compound, symmetry, method, conventional cell volume (Z = 4) [Å³], volume per atom [Å³]
LuO6Ra2Sb, Fm-3m, r²SCAN, 604.8, 15.12